At the DFT-r2SCAN level, Zr4RhMn (space group I422) shows a conventional cell volume of 235.2 Å³ and a number of formula units Z of 2.
According to PET-OMAD-S (machine-learned potential), HgSbZn (space group P4/nmm) (remark: doubtful: it relaxed to a cell whose proportions differ from the given one's by over 8%) has a conventional cell volume of 141.3 Å³ and a number of atoms in the cell of 6.
At the DFT-r2SCAN level, In₃La₂N₅ (space group Pmn2₁) shows a conventional cell volume (80 atoms) of 1354 Å³.
At the DFT-r2SCAN level, AgTaZr (space group P4/nmm) shows a cell volume V (6 atoms) of 115.2 Å³.
At the GFN1-xTB (tight binding) level, 3R-tungsten disulphide (space group R3m) (remark: doubtful: it relaxed to a cell whose proportions differ from the given one's by over 8%) shows a unit cell volume (hexagonal axes, Z = 3) of 152.5 Å³ and a volume per atom of 16.95 Å³.
At the PBE+D3(BJ) level, AgAuI₂ (space group P3m1) shows a unit cell volume of 242.8 Å³ and a number of atoms in the cell of 8.
According to PET-MAD-S 1.6 (machine-learned potential), AgCl₂Li (space group P-4m2) has a unit-cell volume of 93.75 Å³, a number of formula units Z of 1 and a volume per atom of 23.44 Å³.
According to AM05, ordered NaSbS₀.₅TeSe₀.₅ (space group P1) has a unit cell volume (8 atoms) of 241.8 Å³.
According to MACE-MPA-0 (machine-learned potential), Mg₂S₃Zn (space group P3m1) has a conventional cell volume (6 atoms) of 133.2 Å³.
At the DFT-PBEsol level, BiIn₂ (space group P6₃/mmc) shows a volume of the unit cell (6 atoms) of 167.1 Å³.
At the DFT-PBEsol level, rosiaite (lead metaantimonate) shows a volume of the conventional unit cell of 132.2 Å³, a number of atoms in the cell of 9 and a volume per atom of 14.69 Å³.
At the DFT-PBE level, Fe2PtPdNi8 (space group P2/m) shows a cell volume V (12 atoms) of 142.8 Å³.
According to optB88-vdW, PtZnSeTe (space group P4/mmm) has a unit-cell volume of 85.39 Å³ and a number of atoms in the cell of 4.
According to DFT-PBEsol, Ti3C2Ge (space group P63/mmc) has a unit cell volume of 144.3 Å³ and a number of formula units Z of 2.
At the DFT-r2SCAN level, LaNi (space group C2/m) shows a conventional cell volume of 210.1 Å³ and a number of formula units Z of 4.
According to rMS-RPBEl, Ba₂CaSr (space group F-43m) has a volume of the unit cell of 945.2 Å³ and a number of formula units Z of 4.